Calculated properties

TiFeTlS₃ (space group P1̄)
functional: DFT-r2SCAN
E_above_hull: 0.0 meV per atom
atomisation energy per atom: 4.40 eV/atom
density ρ: 5.28 g/cm^3
formation energy E_f calculated with spin–orbit coupling (SOC): -0.986 eV/atom

SnGeSi6 (space group Cm)
functional: DFT-HSE06
formation energy: 0.1 eV/atom

anti-CdCl2-type Cs₂O, (112̄0) slab, 8.3 Å thick film
functional: DFT-PBEsol
surface ionisation energy: 2.1 eV

UBi₂Tl₂S₆ (space group C2/m)
functional: r2SCAN+rVV10
E_above_hull: 28 meV per atom
atomisation energy per atom: 3.94 eV/atom
density ρ: 6.60 g/cm^3
formation energy E_f calculated with spin–orbit coupling (SOC): -0.735 eV/atom

FeRu5Ga4 (space group P4/mmm)
functional: DFT-r2SCAN
formation energy: -0.3 eV/atom

zinc-blende BN, migration of the Si interstitial, 2+ charge state
functional: DFT-r2SCAN
energy barrier for three-dimensional migration: 4.56 eV

LaIrIn5 (space group P4/mmm)
functional: DFT-r2SCAN
modulus of rigidity (G): 42.9 GPa
modulus of elasticity: 109 GPa
lateral contraction ratio ν: 0.27
density ρ: 8.87 g/cm^3
bulk modulus (K): 77.3 GPa
A_U: 0.06

Rh₃Mn₂Sb (space group P3̄m1)
functional: DFT-r2SCAN
density of states N(E) averaged over approximately E_F ± 0.2 eV: 0.270 states/eV per atom
spin polarization near the Fermi level: 78.78 %
maximum local spin moment: 4.022 μ_B

AcYNa₂Se₄ (space group P2/m)
functional: r2SCAN+rVV10
number of electrons in occupied 4d states per Y atom: 1.7
number of electrons in occupied 6d states per Ac atom: 1.9
number of electrons in occupied 5f states per Ac atom: 0.5
actinium 5f band centre (filled states only, valence band top at zero): -2.06 eV
number of electrons in occupied 4p states per Se atom: 4.8
selenium 4p band centre (filled states only, valence band top at zero): -1.33 eV

fcc Pt(111)/cubic SrCl₂(111)
functional: r2SCAN+rVV10 with HSE06 band edges
remark: this method failed a lab check: a barrier's change between two metals on one substrate
E_c − E_F at the interface: 3.57 eV
E_F − E_v at the interface: 3.07 eV

GaPd₇As₂Te₂ (space group I4/mmm)
functional: DFT-r2SCAN
ρλ product along the least favorable axis: 61.3 ×10⁻¹⁶ Ω m²

Al₂YN₃ (space group Cmc2₁)
functional: DFT-r2SCAN
electronic part of the relative permittivity (ε_el): 5.05
frequency of the softest optical mode at the Brillouin-zone center: 151 cm^-1
maximum zone-center phonon frequency with LO-TO splitting: 843 cm^-1
average frequency of the IR-active modes: 278 cm^-1

Ba2RhGa (space group R3m)
functional: r2SCAN+rVV10
density ρ: 5.12 g/cm^3

Rh₂Mg₂Si (space group P4/mbm)
functional: DFT-r2SCAN
free-carrier plasma frequency: 4.87 eV
rms Fermi velocity ⟨v_F²⟩^(1/2): 5.83 ×10⁵ m/s
resistivity–mean free path product (ρλ): 13.3 ×10⁻¹⁶ Ω m²
plasma frequency along the direction where it is lowest: 3.75 eV
largest principal plasma frequency: 6.56 eV
product of resistivity and electron mean free path along the most favourable axis: 7.72 ×10⁻¹⁶ Ω m²

HgTeO₂F₂ (space group Cmcm), (111) slab
functional: DFT-r2SCAN
specific surface energy: 0.3 J/m²

GaRaSiH (space group P3m1)
functional: DFT-r2SCAN
nearest-neighbour bond length d(Ga–H): 1.72 angstrom
nearest-neighbour bond length d(Ga–Si): 2.54 angstrom
nearest-neighbour bond length d(Ra–H): 2.62 angstrom

In₈Mg (space group Immm)
functional: r2SCAN+rVV10
calculated VBM–CBM gap: 0.0 eV

AlMn (space group Pmma)
functional: vdW-DF-cx
net magnetic moment μ: 1.1 Bohr magnetons per atom

As₂O₅ (space group P4₁2₁2), Cu in an interstitial position
functional: r2SCAN with HSE06 band edges
remark: further charges may be stable
zero-phonon line energy E_ZPL for capture of an electron by the defect with charge +2: 2.13 eV
relaxation energy E_rel (electron capture, initial charge +2): 0.72 eV
avg. phonon energy (e⁻ capture at q = +2): 65 meV
Huang–Rhys factor S (lower bound, electron capture, q = +2): 11.1
classical energy barrier to non-radiative electron capture by the defect in charge state +2: 0.69 eV
luminescence peak if a centre of charge +2 captures an electron radiatively: 1.41 eV

NbCrBa₂O₆ (space group P6₃/mmc), (101̄2) slab, top layer a half-occupied layer of O, then Nb, from the bulk band edges
functional: DFT-HSE06
surface ionisation energy: 6.1 eV

Y₈P₄TeSe₃ (space group Imm2)
functional: DFT-r2SCAN
atomic volume: 24 Å³/atom

beta-FeSO₄, T = 300 K
functional: r2SCAN+U
lattice thermal conductivity κ_L: 2.5 W/(m K)
lattice thermal conductivity κ_pure of isotopically pure material: 2.5 W/(m K)
κ_L at 100 nm grain size: 2.1 W/(m K)
thermal diffusivity α (lattice only): 1.1 mm²/s
volumetric specific heat at constant volume: 2.28 MJ/(m³ K)
C_v-weighted anharmonic phonon linewidth as % of frequency: 3.1

FeNiPt (space group Cc)
functional: DFT-r2SCAN
atomic volume: 13 Å³/atom

Al₂ZnAuCa (space group Imm2)
functional: DFT-r2SCAN
ρλ product along the least favorable axis: 11.9 ×10⁻¹⁶ Ω m²